Compound; Symmetry; Functional; Result
Ti2WCo9; R3m; revTPSS; unit cell volume (hexagonal axes, 36 atoms) 396.7 Å³
Pb2Mg3SnS6; P3m1; HSE06; cell volume V (12 atoms) 258.7 Å³
Cu2InAlO4; P2/m; PBEsol; volume of the conventional unit cell (8 atoms) 94.00 Å³
Ta3Nb3As3Sb2P; C2; r²SCAN; "unit cell volume 442.9 Å³; number of atoms in the cell 24"
B2 HoRh; -; revPBE+D3; "unit cell volume 37.76 Å³; number of formula units Z 1"
BaB2PbO6; R-3; r²SCAN; "conventional cell volume (hexagonal axes) 411.8 Å³; number of formula units Z 3"
HfTi4N5; Immm; PBE; "unit cell volume 201.5 Å³; number of formula units Z 2"
Ag9Cu; C2/m; r²SCAN; "unit cell volume 335.3 Å³; number of formula units Z 2"
Mg3N2O8; P21/c; PBE; "conventional cell volume 284.2 Å³; number of atoms in the cell 26"
TiNbMoCo; Imm2; PET-OMat-S (machine-learned potential); "volume of the unit cell 122.5 Å³; number of formula units Z 2"
AuZnGe; F-43m; r²SCAN; "unit cell volume (12 atoms) 224.3 Å³; volume per atom 18.69 Å³"
Zr6AlN; R-3; r²SCAN; "conventional cell volume (hexagonal axes) 480.3 Å³; number of atoms in the cell 24; volume per atom 20.01 Å³"
Ag3Sb11; Cm; r²SCAN; "volume of the conventional unit cell (Z = 2) 944.6 Å³; volume per atom 33.74 Å³"
Ba2Mg6Si2Ge; Imm2; PBEsol; "cell volume V (44 atoms) 1115 Å³; volume per atom 25.34 Å³"
Ta4N5; I4/m; PBEsol; "volume of the conventional unit cell 198.7 Å³; number of formula units Z 2; volume per atom 11.04 Å³"
TeS2; C2; rVV10; "cell volume 161.2 Å³; number of formula units Z 2; volume per atom 26.87 Å³"